Formula	Space group	Functional	Vibrational entropy (50 K) [J/(mol K)]	Vibrational entropy (100 K) [J/(mol K)]	Vibrational entropy (200 K) [J/(mol K)]	Vibrational entropy (298 K) [J/(mol K)]	Vibrational entropy (600 K) [J/(mol K)]	Vibrational entropy (1000 K) [J/(mol K)]
lanthanum silver aluminum telluride La₂AgAlTe₅	Cmc2₁	r2SCAN+rVV10	81.9	187.2	324.0	408.6	563.4	676.8